Crystal; Space group; Case; Functional; Remark; Result
Al2O3(100) (C2/m) with a BaAg5(10-10) (P6/mmm) overlayer; -; -; r2SCAN+rVV10; -; "shortest interatomic distance across the interface 2.76 Å; potential step due to the interface dipole -0.25 eV"
Sc7Si2Te2; #44; -; r²SCAN; -; "density 4.26 g/cm^3; formation energy with respect to competing phases 35 meV atom⁻¹; cohesive energy 4.69 eV atom⁻¹; electronic DOS g(EF) 0.62 per eV per atom"
Ba2Bi2O2Se3; C2/m; -; HSE06; -; "ε∞ 7.89; RI 2.81; optical birefringence 1.014; sub-gap reflectivity R 0.226; clamped-ion polarisability 39.4 Å³ per formula unit"
CsCdNpSe3; Cmcm; -; r2SCAN+rVV10; -; "electron DOS effective mass 1.0 m_e; conduction band effective density of states Nc at 300 K 2.5e+19 cm⁻³; energy difference from the first conduction band to the next with the same spin 0.09 eV; energy separation to the opposite-spin conduction band minimum 0.04 eV; effective mass of holes 1.1 m_e; valence band DOS mass 2.8 m_e"
Mo3Rh; #223; -; HSE06; -; mean density of states in a window of roughly ±0.2 eV centred on EF 0.742 states/eV per atom
RbFeTeO6; P312; -; r2SCAN+U; -; mean Fe spin magnetic moment including the spin polarization it induces 3 Bohr magnetons
2H-BaNiO3; P63/mmc; -; r²SCAN; -; min. optical phonon freq. at Γ (imag. as negative) 31.79 1/cm
Ag2SnBr6; #148; under 4 GPa pressure; rVV10; -; computed smallest direct gap 0.841 eV
TiTaCu5Pt; #25; under biaxial strain of -3.6% in the (001) plane, other dimensions fixed; WC; -; mean density of states in a window of roughly ±0.2 eV centred on EF 0.631 states/eV per atom
Tb3FeAlS7; P63; -; r²SCAN; without LO-TO splitting; highest optical phonon frequency at Γ 484 1/cm
HfZrO4; Pc; Mn migration by the interstitial mechanism, ordered ferroelectric, charge 0, unpaired electrons: 1; r²SCAN; "If the spin changes on the way, to 3 unpaired electrons, the barrier in r2SCAN could be as low as 1.76 eV; If the spin changes on the way, to 3 unpaired electrons, the barrier in HSE06 could be as low as 1.50 eV"; "migration energy (Em) parallel to [1 0 0] 2.36 eV; upper bound on the migration barrier in the (0 1 0) plane 2.56 eV; upper bound on the 3D migration barrier 3.53 eV"
Mo0.75Cr0.25Te2; #194; random substitutional alloy; r2SCAN+rVV10; -; "heat of mixing 35.3 meV atom⁻¹; mixing enthalpy interaction parameter 0.564 eV per shared site; density 7.29 g/cm^3; relative excess volume V^E/V_Vegard 0.2 %"
film of Bi(0001) on MgF2(110); -; -; r2SCAN+rVV10 with HSE06 band edges; -; barrier height ΦBn 2.56 eV
Mg4Rh3Pd; #139; -; r²SCAN; -; "G-modulus 62.4 GPa; E 160 GPa; Poisson ratio 0.28; density 7.13 g/cm^3; K 123 GPa; universal anisotropy index A^U 0.27"
RhIn5; #51; -; r²SCAN; -; density of electronic states at εF 0.34 per eV per atom
ScInS2; R-3m; holes; r2SCAN + spin-orbit coupling; The undoped crystal's own electrons and holes change the coefficient by 10 μV/K or more up to 10¹⁸ per cm³ at 600 K and up to 10¹⁹ at 900 K, and the second set's often at heavier doping and lower temperature too. Those values hang on the gap, and on giving electrons and holes the same relaxation time. r2SCAN usually makes a gap too narrow. HSE06 gives these bands a gap of 0.82 eV; "S at carrier concentration 1e+18 cm⁻³ and T = 300 K 376 μV/K; S at carrier concentration 1e+19 cm⁻³ and T = 300 K 188 μV/K; S at carrier concentration 1e+20 cm⁻³ and T = 300 K 56 μV/K"
BiOCl(001) (P4/nmm) with a SrS2(001) (I4/mcm) overlayer; -; -; r2SCAN+rVV10; -; "work of separation 0.314 J/m²; shortest interatomic distance across the interface 3.11 Å; potential step due to the interface dipole -0.0915 eV"
Ti4CoBi2; #140; -; r2SCAN+DMFT at 600 K with a fixed double counting; -; magnetic-ion contribution to the states at the poorer edge of the DMFT gap (0 if there is no gap or a wide band sets it) 0.00 %
GeAs2Te4; #166; neutral V_{Te} center, Te-rich growth conditions, 6c site at fractional coordinates (0, 0, 0.13); r2SCAN+rVV10; -; net moment change 0.0 Bohr magnetons
BeZnSe2; #160; -; MACE-MPA-0 (machine-learned potential); -; volume 21 Å^3/atom
ScCr2VO6; R3; -; HSE06; -; computed direct band gap 3.11 eV
ordered MgAuAl0.5Ga0.5; #115; -; PET-OMAD-S (machine-learned potential); -; volume 20 Å^3/atom
C2H8Cl2N4O2Zn; #2; -; r2SCAN+rVV10; -; "per-atom electron population of the occupied N(2p) states 4.2; N 2p-band center vs. VBM (occupied states) -4.75 eV; per-atom electron population of the occupied H(1s) states 0.5; H 1s-band center vs. VBM (occupied states) -7.17 eV; per-atom electron population of the occupied Cl(3p) states 5.7; Cl 3p-band center vs. VBM (occupied states) -1.18 eV"
La2TcPt3Si4; #115; -; r²SCAN; -; volume 18 Å^3/atom